Simulation summary

formula & symmetry & case & method & remark & result \\
\hline
PbSnTe2 & No. 123 & H in an interstitial position & a hydrogen-like model (on r2SCAN+rVV10's band mass) & a hydrogen-like estimate & distance of the deepest charge transition level from the closer band edge 0.00 eV; acceptor level position above Ev 0.00 eV \\
ruthenium tetracarbonyl & No. 72 & B incorporated on the C sublattice & r2SCAN+rVV10, against HSE06's band edges & - & distance of the deepest charge transition level from the closer band edge 1.02 eV; acceptor transition level of the dopant relative to the valence-band maximum 1.02 eV \\
RbLaW2O8 & C2/m & Nb on W's site & r2SCAN, against HSE06's band edges & - & distance of the deepest charge transition level from the closer band edge 1.23 eV; acceptor level position above Ev 1.23 eV; defect capture barrier Eb (classical) 1.64 eV; acceptor PL peak energy 2.78 eV \\